Simulation summary

Formula, Symmetry, Theory, Result
KZn2ScTe4, C2/m, r²SCAN, unit-cell volume (16 atoms) 515.4 Å³
MgHg2ZnSeTe3, Cm, GGA-PBEsol, unit-cell volume 492.8 Å³; number of formula units Z 2
Au, Fm-3m, GGA-PBE, unit-cell volume (4 atoms) 72.64 Å³
MnAl, Pm-3m, TM, unit-cell volume 24.88 Å³; number of formula units Z 1
1T-titanium disulfide, -, r²SCAN+D3(BJ), unit-cell volume (Z = 1) 57.02 Å³; volume per atom 19.01 Å³
Mg5CdTeS2Se3, Pmm2, HSE06, unit-cell volume 250.5 Å³; number of formula units Z 1
Rh3Zn5, Cmmm, GGA-PBEsol, unit-cell volume 212.3 Å³; number of formula units Z 2
NbTaCSi, R3m, LDA, unit-cell volume (hexagonal axes) 165.2 Å³; number of atoms in the cell 12